Computed values

Compound	Symmetry	Functional	Unit cell volume (Z = 1) [Å³]
L12 PtFe3	Pm-3m	MACE-MPA-0 (machine-learned potential)	52.34